We ran PET-OMat-S (machine-learned potential) on YVNi4 (F-43m) (remark: not the ground state) and found that its modulus of rigidity (Hill average) is 40.09 GPa, its Young's modulus (Voigt–Reuss–Hill average) is 109.1 GPa, its elastic stiffness coefficient c11 is 183.8 GPa, its elastic stiffness coefficient c12 is 103.5 GPa, its elastic stiffness coefficient c44 is 40.07 GPa and its ν_H is 0.360. When Cu2HgSiSe2Te2 (Aem2) is calculated with PET-MAD-S 1.6 (machine-learned potential), the modulus of rigidity (Hill average) is 20.22 GPa, the Young's modulus (Voigt–Reuss–Hill average) is 54.00 GPa, the highest phonon frequency at q = 0 for the cell used in the calculation is 358.8 cm-1, the energy relative to the Fmm2 ordering is 24.25 meV atom⁻¹, the ν_H is 0.336 and the polycrystalline P-wave velocity is 3.604 km/s. When PtCuAl6 (No. 123) is calculated with MACE-MPA-0 (machine-learned potential), the modulus of rigidity (Hill average) is 22.37 GPa, the Young's modulus (Voigt–Reuss–Hill average) is 62.95 GPa, the elastic stiffness coefficient c11 is 142.7 GPa, the elastic stiffness coefficient c12 is 110.1 GPa, the elastic stiffness coefficient c13 is 86.35 GPa and the elastic stiffness coefficient c33 is 167.4 GPa. When Zr6NiIn2 (No. 189) is calculated with SevenNet-l3i5 (machine-learned potential), the modulus of rigidity (Hill average) is 23.50 GPa, the Young's modulus (Voigt–Reuss–Hill average) is 65.05 GPa, the elastic stiffness coefficient c11 is 122.4 GPa, the elastic stiffness coefficient c12 is 83.89 GPa, the elastic stiffness coefficient c13 is 79.38 GPa and the elastic stiffness coefficient c33 is 115.0 GPa. When YZn2AlGa (P2221) is calculated with PET-OMat-S (machine-learned potential), the modulus of rigidity (Hill average) is 41.33 GPa, the Young's modulus (Voigt–Reuss–Hill average) is 105.1 GPa, the highest phonon frequency at q = 0 for the cell used in the calculation is 350.9 cm-1, the energy relative to the Pma2 ordering is -0.045 meV atom⁻¹, the ν_H is 0.272 and the polycrystalline P-wave velocity is 4.816 km/s. When MoCoRh5Al (No. 47) is calculated with PET-OMat-S (machine-learned potential), the modulus of rigidity (Hill average) is 120.3 GPa, the Young's modulus (Voigt–Reuss–Hill average) is 305.4 GPa, the ν_H is 0.269, the polycrystalline P-wave velocity is 6.007 km/s, the polycrystalline transverse sound velocity is 3.378 km/s and the Θ_D (elastic) is 467.6 K. When MgCu2GeTe4 (No. 121) is calculated with vdW-DF-cx, the modulus of rigidity (Hill average) is 17.73 GPa, the Young's modulus (Voigt–Reuss–Hill average) is 47.55 GPa, the elastic stiffness coefficient c11 is 65.96 GPa, the elastic stiffness coefficient c12 is 44.35 GPa, the elastic stiffness coefficient c13 is 41.58 GPa and the elastic stiffness coefficient c33 is 61.58 GPa. We ran SevenNet-l3i5 (machine-learned potential) on Sc8AlIn3Se4 (R-3m) and found that its modulus of rigidity (Hill average) is 30.24 GPa, its Young's modulus (Voigt–Reuss–Hill average) is 80.56 GPa, its elastic stiffness coefficient c11 is 114.8 GPa, its elastic stiffness coefficient c12 is 45.71 GPa, its elastic stiffness coefficient c13 is 72.61 GPa and its elastic stiffness coefficient c33 is 114.4 GPa. When Al2NP (No. 160) is calculated with N12, the modulus of rigidity (Hill average) is 58.85 GPa, the Young's modulus (Voigt–Reuss–Hill average) is 151.2 GPa, the elastic stiffness coefficient c11 is 181.8 GPa, the elastic stiffness coefficient c12 is 60.38 GPa, the elastic stiffness coefficient c13 is 76.44 GPa and the elastic stiffness coefficient c33 is 290.8 GPa. We ran MACE-MPA-0 (machine-learned potential) on FeMnPt3Ni4 (No. 44) and found that its modulus of rigidity (Hill average) is 86.42 GPa, its Young's modulus (Voigt–Reuss–Hill average) is 226.3 GPa, its highest phonon frequency at q = 0 for the cell used in the calculation is 241.8 cm-1, its enthalpy of mixing ΔH_mix from the I4/mmm end members FePt4Ni4 and FeMn4Ni4 is -45.81 meV atom⁻¹, its ν_H is 0.309 and its polycrystalline P-wave velocity is 4.878 km/s. We ran DFT (PBEsol) on Sr2SbAs5 (No. 8) and found that its modulus of rigidity (Hill average) is 20.35 GPa, its Young's modulus (Voigt–Reuss–Hill average) is 52.63 GPa, its highest phonon frequency at q = 0 for the cell used in the calculation is 232.8 cm-1, its enthalpy of mixing ΔH_mix from the C2/m end members SrSb3 and SrAs3 is 7.777 meV atom⁻¹, its ν_H is 0.293 and its polycrystalline P-wave velocity is 3.606 km/s. When RbTlIn2I2Cl2 (No. 10) is calculated with DFT (PBEsol), the modulus of rigidity (Hill average) is 6.17 GPa, the Young's modulus (Voigt–Reuss–Hill average) is 16.56 GPa, the highest phonon frequency at q = 0 for the cell used in the calculation is 105.5 cm-1, the ν_H is 0.342, the polycrystalline P-wave velocity is 2.365 km/s and the polycrystalline transverse sound velocity is 1.160 km/s. When RbPbIrH6 (No. 156) is calculated with PET-OMAD-S (machine-learned potential), the modulus of rigidity (Hill average) is 19.70 GPa, the Young's modulus (Voigt–Reuss–Hill average) is 46.92 GPa, the elastic stiffness coefficient c11 is 63.43 GPa, the elastic stiffness coefficient c12 is 23.73 GPa, the elastic stiffness coefficient c13 is 12.20 GPa and the elastic stiffness coefficient c33 is 28.06 GPa. When RbIrTe2 (No. 166) is calculated with DFT (PBEsol), the modulus of rigidity (Hill average) is 26.82 GPa, the Young's modulus (Voigt–Reuss–Hill average) is 68.05 GPa, the elastic stiffness coefficient c11 is 119.7 GPa, the elastic stiffness coefficient c12 is 36.52 GPa and the elastic stiffness coefficient c13 is 28.45 GPa. When KMgSbCl6 (No. 149) is calculated with PET-OMat-S (machine-learned potential), the modulus of rigidity (Hill average) is 6.07 GPa, the Young's modulus (Voigt–Reuss–Hill average) is 16.04 GPa, the elastic stiffness coefficient c11 is 31.99 GPa, the elastic stiffness coefficient c12 is 18.38 GPa, the elastic stiffness coefficient c13 is 9.25 GPa and the elastic stiffness coefficient c33 is 14.18 GPa. When BaAsP2 (No. 2) is calculated with DFT (r2SCAN), the modulus of rigidity (Hill average) is 24.29 GPa, the Young's modulus (Voigt–Reuss–Hill average) is 61.25 GPa, the ν_H is 0.261, the polycrystalline P-wave velocity is 4.144 km/s and the polycrystalline transverse sound velocity is 2.357 km/s.